Simulation summary

formula & symmetry & system & method & remark & result & observed \\
\hline
FeGa2Sc8 & C2/m & - & r2SCAN meta-GGA & - & scandium 3d occupation number per atom 1.9; occupied Sc 3d band center relative to the Fermi level -1.37 eV; iron 3d occupation number per atom 7.0; occupied Fe 3d band center relative to the Fermi level -1.65 eV; gallium 4s occupation number per atom 1.3; occupied Ga 4s band center relative to the Fermi level -6.60 eV & - \\
La3AuGa2 & P4/mmm & - & HSE06 hybrid DFT & - & lowest zone-center optical phonon frequency (negative if imaginary) 43.50 cm^-1 & - \\
Hg2Se3Zn & Cc & selenium vacancy, site 4a at 0.15 0.09 0.39, in the growth that favours it most & r2SCAN+rVV10 with HSE06 band edges & further charges may be stable & E_form (EF at midgap) 0.88 eV & - \\
In2NTi6(10-10) slab & P-3m1 & terminated by TiIn over 2 Ti & r2SCAN meta-GGA & - & E_vac − EF 4.4 eV & - \\
HfIr2SrTa & I-4m2 & - & r2SCAN meta-GGA & - & color coordinate L* 70; CIELAB red-green coordinate a* 3; b* (CIELAB color) 2; CIELAB chroma C* 4 & - \\
C9H10N2 & P21 & - & r2SCAN+rVV10 & - & E above hull 170 meV per atom; E_coh per atom 4.90 eV atom⁻¹; density ρ 1.31 g/cm^3 & - \\
CGe5PbSi4Sn & R3 & +2.4% biaxial strain in the (0001) plane & DFT (PBEsol) & - & theoretical energy band gap 0.0 eV & - \\
LiSr2InI6 & R3 & - & r2SCAN+rVV10 & - & E above hull 54 meV per atom; E_coh per atom 3.18 eV atom⁻¹; density ρ 4.21 g/cm^3; formation energy E_f calculated with spin–orbit coupling (SOC) -1.473 eV atom⁻¹ & - \\
VZn2 & P6/mmm & - & PBEsol+DMFT at 600 K with a fixed double counting & - & proportion of states on the magnetic ions at the poorer edge of the DMFT band gap, defined as 0 if the gap is absent or set by a broad band 0.00 % & - \\
potassium nonahydridorhenate(VII) (K2ReH9) & P-62m & - & r2SCAN meta-GGA & - & mean onsite force constant of the potassium atoms 31 N/m; mean onsite force constant of the rhenium atoms 1038 N/m; mean onsite force constant of the hydrogen atoms 102 N/m & - \\
Na2Cm2Ti3O10 & I4/mmm & - & r2SCAN meta-GGA & - & highest spin moment in any atom-centred sphere 6.56 Bohr magnetons & - \\
O12Pb3Yb4 & P-1 & - & r2SCAN meta-GGA & - & absolute local spin moment on Yb including SOC 0.85 Bohr magnetons & - \\
Y2ScN3 & Immm & - & HSE06 hybrid DFT & - & theoretical energy band gap 1.0 eV & - \\
Ti6Hg2O3 & P-3m1 & - & r2SCAN meta-GGA & - & density ρ 8.16 g/cm^3; E_compound − E_competing phases 87 meV per atom; E_coh per atom 4.95 eV atom⁻¹; density of states at the Fermi level 0.44 per eV per atom & - \\
silver indium telluride (AgInTe2) & I-42m & +1% biaxial strain in the (110) plane & r2SCAN meta-GGA & - & lowest zone-center optical phonon frequency (negative if imaginary) 34.30 cm^-1; relative permittivity εr (electronic contribution, averaged over directions) 7.513; directionally averaged long-wavelength refractive index 2.741 & unstrained AgInTe2 (I-42d): electronic permittivity 6.48 (300 K, E perpendicular to [111]); unstrained AgInTe2 (chalcopyrite, I-42d): refractive index 3.4 \\
PdPtBi6 & C2/m & - & r2SCAN+rVV10 & - & volume per atom 30 Å3/atom & - \\
B1 indium monoselenide & - & +0.75% biaxial strain in the (001) plane & optB88-vdW & doubtful: the k-mesh, or the interpolation on it, may be too coarse; without LO-TO splitting & maximum zone-center phonon frequency (no LO-TO splitting) 102 cm^-1 & unstrained InSe (γ (3R), R3m): highest zone-centre phonon 225 cm⁻¹ (single crystal, A1 nonpolar mode, Raman scattering) \\
AuErIn & P-62m & - & r2SCAN meta-GGA & - & ħω_p 3.54 eV; root-mean-square Fermi velocity 5.98 ×10⁵ m/s; ρλ 25.0 ×10⁻¹⁶ Ω m²; smallest principal plasma frequency 1.80 eV; largest intraband plasma frequency 5.57 eV; ρ × λ (best axis) 10.8 ×10⁻¹⁶ Ω m² & - \\
devitrite (Ca3Na2O16Si6) & - & nitrogen substituting for oxygen, site 2i at 0.28 0.02 0.54 & r2SCAN with HSE06 band edges & - & photoluminescence linewidth at room temperature for recombination of a conduction-band electron with the defect in charge state 0 0.87 eV & - \\
WMo14Al & P4/mmm & - & DFT (PBEsol) & - & density of electronic states g(E) within roughly 0.4 eV on either side of the Fermi level 0.577 states/eV per atom & - \\
AlMg2 & P63/mmc & - & r2SCAN meta-GGA & - & magnetic moment 0.0 μB/atom & - \\
BaCl6NaY & P-31c & - & r2SCAN+rVV10 & - & density of states effective mass for electrons 6.8 m₀; effective density of states in the conduction band at room temperature 4.5e+20 cm⁻³; energy separation to the next conduction band 0.00 eV; hole effective mass mh* 7.7 m₀; hole DOS effective mass 14 m₀; Nv at room temperature 1.3e+21 cm⁻³ & - \\
Ge3Ir4MgY2 & P-4m2 & - & r2SCAN meta-GGA & metallic, and in good metals electrons carry most of the heat & B/G 3.37; P-wave velocity VP 4.48 km s⁻¹; transverse sound velocity 2.07 km s⁻¹; mean sound speed 2.33 km s⁻¹; characteristic Debye temperature Θ 264 K; lower limit of lattice thermal conductivity 0.70 W/(m·K) & - \\
Co2MnNa2O6 & C2/m & - & r2SCAN+U & - & Nv at room temperature 4.1e+20 cm⁻³; valence-band separation Ev1 − Ev2 within the VBM spin channel 0.10 eV; energy distance to the opposite-spin VBM 0.14 eV & - \\